DFT results

N3NbTa2 (P-6m2, #187) / PBE / unit cell volume (Z = 2): 131.5 Å³
Bi3LuO6 (Ia-3, #206) / r2SCAN / unit cell volume (80 atoms): 1300 Å³